First-principles data

TaCo6Cu (P4/mmm) was studied in PBEsol, where its conventional cell volume (8 atoms) equals 90.48 Å³.
monoclinic In2Al2ZnCdO8 (Cm, #8) was studied in HSE06, where its unit cell volume equals 326.5 Å³ and its number of formula units Z equals 2.
Within PBEsol, monoclinic GeSiO4 (P21, #4) is found to have a cell volume of 186.8 Å³ and a number of formula units Z of 2.
orthorhombic Sr3SnH2 (strontium tin hydride) (Cmcm, #63) was studied in r2SCAN+rVV10, where its conventional cell volume equals 639.8 Å³ and its number of formula units Z equals 4.
Within optB86b-vdW, monoclinic InBiS2Cl2 (P21/m, #11) is found to have a volume of the unit cell of 305.0 Å³ and a number of formula units Z of 2.
Within BLYP, tetragonal Sc3CoAu2 intermetallic (P4/mmm, #123) is found to have a unit-cell volume (6 atoms) of 114.6 Å³ and a volume per atom of 19.11 Å³.
La2SiTe (R-3m) was studied in r2SCAN+rVV10, where its volume of the conventional unit cell (hexagonal axes, Z = 3) equals 389.0 Å³.
trigonal NiSr2BaSi2O8 (P-3m1, #164) was studied in CAM-B3LYP, where its conventional cell volume equals 183.7 Å³ and its number of atoms in the cell equals 14.